DFT results

formula & symmetry & functional & result \\
\hline
monoclinic Li2TiO3 & - & HSE06 & volume of the conventional unit cell (Z = 8) 421.0 Å³ \\
Na4Ag2I5Cl & C2/m, No. 12 & PBEsol & volume of the conventional unit cell 710.1 Å³; number of formula units Z 2; volume per atom 29.59 Å³ \\
In8Hf2O15 & C2/c, No. 15 & r2SCAN & volume of the conventional unit cell 1306 Å³; number of formula units Z 4; volume per atom 13.06 Å³ \\
FeNi3 & P4/mmm, No. 123 & r2SCAN & volume of the conventional unit cell (Z = 1) 43.43 Å³; volume per atom 10.86 Å³ \\
CaZn2 & Imma, No. 74 & revPBE+D3 & volume of the conventional unit cell 237.4 Å³; number of formula units Z 4; volume per atom 19.78 Å³ \\
ordered Zn0.25Cd0.75Te & P-43m, No. 215 & MACE-MPA-0 (machine-learned potential) & volume of the conventional unit cell 279.4 Å³; number of atoms in the cell 8 \\
TaS2 & R-3m, No. 166 & vdW-DF-cx & volume of the conventional unit cell (hexagonal axes, 18 atoms) 339.7 Å³; volume per atom 18.87 Å³ \\
zinc blende InAs & - & BEEF-vdW & volume of the conventional unit cell (8 atoms) 241.8 Å³; volume per atom 30.23 Å³ \\
NaRhS2 & P-3m1 & vdW-DF-cx & volume of the conventional unit cell 71.55 Å³; number of formula units Z 1; volume per atom 17.89 Å³ \\
La2AgAuIn4 & Amm2 & SG4 & volume of the conventional unit cell 384.0 Å³; number of atoms in the cell 16; volume per atom 24.00 Å³ \\
HfFeGa & Amm2, No. 38 & r2SCAN & volume of the conventional unit cell 369.6 Å³; number of atoms in the cell 24; volume per atom 15.40 Å³ \\
NaBiS2 & R-3m & MACE-MPA-0+D3(BJ) (machine-learned potential) & volume of the conventional unit cell (hexagonal axes, Z = 3) 278.6 Å³ \\
Mg4AuGa & I422, No. 97 & PBEsol & volume of the conventional unit cell (Z = 2) 238.5 Å³ \\
Ti2Cu2GeSiSb2 & P-4m2 & HSE06 & volume of the conventional unit cell 134.6 Å³; number of formula units Z 1 \\
SiBiI & P3m1, No. 156 & rev-vdW-DF2 & volume of the conventional unit cell 90.78 Å³; number of formula units Z 1 \\
Y5Pb3 & P63/mcm & PBE & volume of the conventional unit cell 474.6 Å³; number of formula units Z 2 \\